r2SCAN+rVV10 run on Ba3GaBi (C2/m) finished: bulk modulus = 21 GPa
GFN1-xTB (tight binding) run on Al3GaP3Sb (Amm2) finished: bulk modulus = 70 GPa
r²SCAN run on CaFeRuSi2 (I-4m2) finished: bulk modulus = 122 GPa
r²SCAN run on Ni8In2P (P4/mmm) finished: bulk modulus = 182 GPa